At the r2SCAN+rVV10 level, YLa4Te5 (space group I4/m, tetragonal) shows a n(La 5d) per atom summed over filled states of 2.2, a n(La 4f) per atom summed over filled states of 0.2, an occupied La 4f band center relative to the Fermi level of -1.93 eV, a n(Y 4d) per atom summed over filled states of 2.1, a n(Te 5s) per atom summed over filled states of 1.6 and an occupied Te 5s band center relative to the Fermi level of -12.38 eV.
According to r2SCAN+U, NiHg2CuF8 (space group P-1, triclinic) has a n(Cu 3d) per atom summed over filled states of 9.1, a normalized first moment of the occupied Cu 3d projected density of states about the VBM of -3.10 eV, a n(Hg 5d) per atom summed over filled states of 9.9, a normalized first moment of the occupied Hg 5d projected density of states about the VBM of -3.89 eV, a n(Ni 3d) per atom summed over filled states of 8.1 and a normalized first moment of the occupied Ni 3d projected density of states about the VBM of -1.66 eV.
At the r2SCAN level, KAg2Se2O6 (space group P-1, triclinic) shows a n(K 3p) per atom summed over filled states of 6.0, a normalized first moment of the occupied K 3p projected density of states about the VBM of -12.42 eV, a n(Ag 4d) per atom summed over filled states of 9.7, a normalized first moment of the occupied Ag 4d projected density of states about the VBM of -2.39 eV, a n(Se 4p) per atom summed over filled states of 2.1 and a normalized first moment of the occupied Se 4p projected density of states about the VBM of -5.21 eV.
According to r2SCAN, Sn2Ni2La (space group I4/mmm, tetragonal) has a n(La 5d) per atom summed over filled states of 2.2, an occupied La 5d band center relative to the Fermi level of -2.18 eV, a n(La 4f) per atom summed over filled states of 0.2, an occupied La 4f band center relative to the Fermi level of -1.66 eV, a n(Ni 3d) per atom summed over filled states of 8.9 and an occupied Ni 3d band center relative to the Fermi level of -1.63 eV.